IrCoSr$_{2}$ (No. 160)
functional: r2SCAN+rVV10
energy above the convex hull: 47 meV per atom
cohesive energy of the solid: 4.24 eV atom⁻¹
electronic DOS g(E$_{F}$): 0.60 per eV per atom
unenhanced Sommerfeld coefficient γ: 5.64 mJ/(mol K²)
density: 5.88 g/cm³
formation energy with SOC: -0.109 eV atom⁻¹

Sn$_{2}$Ga$_{3}$FeSc$_{3}$ (No. 189)
functional: DFT-r2SCAN
energy above the convex hull: 82 meV per atom
cohesive energy of the solid: 4.01 eV atom⁻¹
electronic DOS g(E$_{F}$): 0.14 per eV per atom
unenhanced Sommerfeld coefficient γ: 2.88 mJ/(mol K²)
density: 6.11 g/cm³
formation energy with SOC: -0.477 eV atom⁻¹